A-type La2O3, N_O–Y_La pair
functional: HSE06
metastable (+/0) defect level above the top of the valence band: 2.06 eV
metastable (+/0) defect level below the bottom of the conduction band: 3.25 eV